## Mg2Li3SbO6 (C2/m)
DFT-r2SCAN results
zz component of the Mg electric-field-gradient tensor in its principal axis system: 0.54 ×10²¹ V/m²
quadrupole asymmetry parameter for magnesium: 0.26
magnitude of CQ(Mg): 2.61 MHz
highest Mg NQR frequency: 0.772 MHz
zz component of the Sb electric-field-gradient tensor in its principal axis system: 2.64 ×10²¹ V/m²
quadrupole asymmetry parameter for antimony: 0.56

## PaCa2Rb3S6 (C2/m)
r²SCAN+rVV10 results
zz component of the Ca electric-field-gradient tensor in its principal axis system: 1.01 ×10²¹ V/m²
quadrupole asymmetry parameter for calcium: 0.16
magnitude of CQ(Ca): 0.998 MHz
highest Ca NQR frequency: 0.213 MHz
zz component of the Pa electric-field-gradient tensor in its principal axis system: 9.67 ×10²¹ V/m²
quadrupole asymmetry parameter for protactinium: 0.09

## CaBiVO5 (P21/c)
DFT-r2SCAN results
zz component of the Ca electric-field-gradient tensor in its principal axis system: -2.26 ×10²¹ V/m²
quadrupole asymmetry parameter for calcium: 0.44
magnitude of CQ(Ca): 2.23 MHz
highest Ca NQR frequency: 0.467 MHz
zz component of the Bi electric-field-gradient tensor in its principal axis system: -67.0 ×10²¹ V/m²
quadrupole asymmetry parameter for bismuth: 0.37

## NpCu2Li2Te4 (C2/m)
r²SCAN+rVV10 results
zz component of the Li electric-field-gradient tensor in its principal axis system: 0.08 ×10²¹ V/m²
quadrupole asymmetry parameter for lithium: 0.01
magnitude of CQ(Li): 0.076 MHz
highest Li NQR frequency: 0.038 MHz
zz component of the Cu electric-field-gradient tensor in its principal axis system: -0.67 ×10²¹ V/m²
quadrupole asymmetry parameter for copper: 0.94

## Zn3Au2Sr (P6/mmm)
DFT-r2SCAN results
zz component of the Sr electric-field-gradient tensor in its principal axis system: 7.09 ×10²¹ V/m²
quadrupole asymmetry parameter for strontium: 0.00
magnitude of CQ(Sr): 52.3 MHz
highest Sr NQR frequency: 8.72 MHz
zz component of the Zn electric-field-gradient tensor in its principal axis system: 5.99 ×10²¹ V/m²
quadrupole asymmetry parameter for zinc: 0.61

## MgY2Te4 (C2/m)
r²SCAN+rVV10 results
zz component of the Y electric-field-gradient tensor in its principal axis system: -0.90 ×10²¹ V/m²
quadrupole asymmetry parameter for yttrium: 0.56
zz component of the Mg electric-field-gradient tensor in its principal axis system: -0.63 ×10²¹ V/m²
quadrupole asymmetry parameter for magnesium: 0.41
magnitude of CQ(Mg): 3.01 MHz
highest Mg NQR frequency: 0.875 MHz

## FeAcTeO6 (P-31c)
r²SCAN+U results
zz component of the O electric-field-gradient tensor in its principal axis system: 9.51 ×10²¹ V/m²
quadrupole asymmetry parameter for oxygen: 0.37
magnitude of CQ(O): 5.88 MHz
highest O NQR frequency: 1.72 MHz

## AgAsSeO6 (P312)
DFT-r2SCAN results
zz component of the Ag electric-field-gradient tensor in its principal axis system: -5.34 ×10²¹ V/m²
quadrupole asymmetry parameter for silver: 0.00
zz component of the As electric-field-gradient tensor in its principal axis system: 1.83 ×10²¹ V/m²
quadrupole asymmetry parameter for arsenic: 0.00
magnitude of CQ(As): 13.7 MHz
highest As NQR frequency: 6.87 MHz

## Ir4NiFe5 (P4/mmm)
DFT-r2SCAN results
zz component of the Ni electric-field-gradient tensor in its principal axis system: 1.13 ×10²¹ V/m²
quadrupole asymmetry parameter for nickel: 0.01
magnitude of CQ(Ni): 4.41 MHz
highest Ni NQR frequency: 2.20 MHz

## Zn3Pt2MgLa2 (Cm)
DFT-r2SCAN results
zz component of the Mg electric-field-gradient tensor in its principal axis system: 0.91 ×10²¹ V/m²
quadrupole asymmetry parameter for magnesium: 0.94
magnitude of CQ(Mg): 4.40 MHz
highest Mg NQR frequency: 1.18 MHz

## In3Co2La7 (Cmmm)
DFT-r2SCAN results
zz component of the Co electric-field-gradient tensor in its principal axis system: -4.24 ×10²¹ V/m²
quadrupole asymmetry parameter for cobalt: 0.77
magnitude of CQ(Co): 43.1 MHz
highest Co NQR frequency: 8.66 MHz

## TaBaNaS4 (P21/c)
r²SCAN+rVV10 results
zz component of the Na electric-field-gradient tensor in its principal axis system: 0.66 ×10²¹ V/m²
quadrupole asymmetry parameter for sodium: 0.34
magnitude of CQ(Na): 1.65 MHz
highest Na NQR frequency: 0.840 MHz
zz component of the Ba electric-field-gradient tensor in its principal axis system: -5.54 ×10²¹ V/m²
quadrupole asymmetry parameter for barium: 0.61

## LaYCo2Ge2C (Cm)
DFT-r2SCAN results
zz component of the C electric-field-gradient tensor in its principal axis system: -2.82 ×10²¹ V/m²
quadrupole asymmetry parameter for carbon: 0.29

## GaAg2Ca4 (R-3m)
DFT-r2SCAN results
zz component of the Ag electric-field-gradient tensor in its principal axis system: -0.51 ×10²¹ V/m²
quadrupole asymmetry parameter for silver: 0.00
zz component of the Ga electric-field-gradient tensor in its principal axis system: 1.28 ×10²¹ V/m²
quadrupole asymmetry parameter for gallium: 0.00
magnitude of CQ(Ga): 5.29 MHz
highest Ga NQR frequency: 2.64 MHz

## IrCaF6 (R-3)
DFT-r2SCAN results
zz component of the Ca electric-field-gradient tensor in its principal axis system: -0.68 ×10²¹ V/m²
quadrupole asymmetry parameter for calcium: 0.00
magnitude of CQ(Ca): 0.675 MHz
highest Ca NQR frequency: 0.145 MHz
zz component of the F electric-field-gradient tensor in its principal axis system: 16.8 ×10²¹ V/m²
quadrupole asymmetry parameter for fluorine: 0.19

## AlCa4N (Cmcm)
r²SCAN+rVV10 results
zz component of the Al electric-field-gradient tensor in its principal axis system: -1.07 ×10²¹ V/m²
quadrupole asymmetry parameter for aluminum: 0.58
magnitude of CQ(Al): 3.78 MHz
highest Al NQR frequency: 1.07 MHz
zz component of the N electric-field-gradient tensor in its principal axis system: 1.49 ×10²¹ V/m²
quadrupole asymmetry parameter for nitrogen: 0.56

## Sn8CuSr4 (Pmm2)
DFT-r2SCAN results
zz component of the Cu electric-field-gradient tensor in its principal axis system: -1.53 ×10²¹ V/m²
quadrupole asymmetry parameter for copper: 0.24
magnitude of CQ(Cu): 8.15 MHz
highest Cu NQR frequency: 4.11 MHz

## PtB (P-3m1)
DFT-r2SCAN results
zz component of the B electric-field-gradient tensor in its principal axis system: -0.58 ×10²¹ V/m²
quadrupole asymmetry parameter for boron: 0.00
magnitude of CQ(B): 0.565 MHz
highest B NQR frequency: 0.283 MHz

## Hf3Pd12Bi (P4/mmm)
DFT-r2SCAN results
zz component of the Bi electric-field-gradient tensor in its principal axis system: 12.0 ×10²¹ V/m²
quadrupole asymmetry parameter for bismuth: 0.00
magnitude of CQ(Bi): 122 MHz
highest Bi NQR frequency: 20.4 MHz

## K2N2Se (C2/c)
r²SCAN+rVV10 results
zz component of the K electric-field-gradient tensor in its principal axis system: -1.07 ×10²¹ V/m²
quadrupole asymmetry parameter for potassium: 0.26
magnitude of CQ(K): 1.57 MHz
highest K NQR frequency: 0.792 MHz
zz component of the N electric-field-gradient tensor in its principal axis system: -10.4 ×10²¹ V/m²
quadrupole asymmetry parameter for nitrogen: 0.00

## AlAu2AgSr (I-4m2)
DFT-r2SCAN results
zz component of the Sr electric-field-gradient tensor in its principal axis system: 3.72 ×10²¹ V/m²
quadrupole asymmetry parameter for strontium: 0.00
magnitude of CQ(Sr): 27.5 MHz
highest Sr NQR frequency: 4.58 MHz
zz component of the Ag electric-field-gradient tensor in its principal axis system: 2.06 ×10²¹ V/m²
quadrupole asymmetry parameter for silver: 0.00

## Cu2ScLaSi2 (P-3m1)
DFT-r2SCAN results
zz component of the Si electric-field-gradient tensor in its principal axis system: 1.13 ×10²¹ V/m²
quadrupole asymmetry parameter for silicon: 0.00

## In5CuPtBa (Imm2)
DFT-r2SCAN results
zz component of the Ba electric-field-gradient tensor in its principal axis system: 7.77 ×10²¹ V/m²
quadrupole asymmetry parameter for barium: 0.07
magnitude of CQ(Ba): 44.3 MHz
highest Ba NQR frequency: 22.2 MHz
zz component of the Cu electric-field-gradient tensor in its principal axis system: 1.19 ×10²¹ V/m²
quadrupole asymmetry parameter for copper: 0.43

## AmGdBa2O6 (Fm-3m)
DFT-r2SCAN results
zz component of the Ba electric-field-gradient tensor in its principal axis system: 0.013 ×10²¹ V/m²
quadrupole asymmetry parameter for barium: 0.00
magnitude of CQ(Ba): 0.077 MHz
highest Ba NQR frequency: 0.038 MHz
zz component of the Gd electric-field-gradient tensor in its principal axis system: -0.014 ×10²¹ V/m²
quadrupole asymmetry parameter for gadolinium: 0.00

## HfTiCr4 (F-43m)
DFT-r2SCAN results
zz component of the Hf electric-field-gradient tensor in its principal axis system: 0.00 ×10²¹ V/m²
zz component of the Ti electric-field-gradient tensor in its principal axis system: 0.00 ×10²¹ V/m²
zz component of the Cr electric-field-gradient tensor in its principal axis system: -0.73 ×10²¹ V/m²
quadrupole asymmetry parameter for chromium: 0.00
magnitude of CQ(Cr): 2.66 MHz
highest Cr NQR frequency: 1.33 MHz

## Ga6CuRuBa2 (R-3m)
DFT-r2SCAN results
zz component of the Ga electric-field-gradient tensor in its principal axis system: -9.80 ×10²¹ V/m²
quadrupole asymmetry parameter for gallium: 0.14
magnitude of CQ(Ga): 40.5 MHz
highest Ga NQR frequency: 20.3 MHz

## Fe3PaB (Pm-3m)
DFT-r2SCAN results
zz component of the Pa electric-field-gradient tensor in its principal axis system: 0.00 ×10²¹ V/m²
zz component of the Fe electric-field-gradient tensor in its principal axis system: -4.77 ×10²¹ V/m²
quadrupole asymmetry parameter for iron: 0.00
zz component of the B electric-field-gradient tensor in its principal axis system: 0.00 ×10²¹ V/m²

## Al2AgNi3Zr2 (P3m1)
DFT-r2SCAN results
zz component of the Ag electric-field-gradient tensor in its principal axis system: -5.86 ×10²¹ V/m²
quadrupole asymmetry parameter for silver: 0.00

## GaCu2LaSi (P4/nmm)
DFT-r2SCAN results
zz component of the La electric-field-gradient tensor in its principal axis system: 6.76 ×10²¹ V/m²
quadrupole asymmetry parameter for lanthanum: 0.00
magnitude of CQ(La): 33.7 MHz
highest La NQR frequency: 7.21 MHz
zz component of the Ga electric-field-gradient tensor in its principal axis system: -6.02 ×10²¹ V/m²
quadrupole asymmetry parameter for gallium: 0.00

## Ca8Pt2Zn (Cm)
DFT-r2SCAN results
zz component of the Zn electric-field-gradient tensor in its principal axis system: -2.27 ×10²¹ V/m²
quadrupole asymmetry parameter for zinc: 0.80
magnitude of CQ(Zn): 6.70 MHz
highest Zn NQR frequency: 1.83 MHz

## ZnAg2Ba2O2Se2 (Cmce)
DFT-r2SCAN results
zz component of the Zn electric-field-gradient tensor in its principal axis system: -17.7 ×10²¹ V/m²
quadrupole asymmetry parameter for zinc: 0.39
magnitude of CQ(Zn): 52.3 MHz
highest Zn NQR frequency: 15.3 MHz
zz component of the O electric-field-gradient tensor in its principal axis system: 7.26 ×10²¹ V/m²
quadrupole asymmetry parameter for oxygen: 0.30

## Sc8MgHf2 (C2/m)
DFT-r2SCAN results
zz component of the Mg electric-field-gradient tensor in its principal axis system: 0.15 ×10²¹ V/m²
quadrupole asymmetry parameter for magnesium: 0.72
magnitude of CQ(Mg): 0.728 MHz
highest Mg NQR frequency: 0.202 MHz
zz component of the Hf electric-field-gradient tensor in its principal axis system: 6.50 ×10²¹ V/m²
quadrupole asymmetry parameter for hafnium: 0.82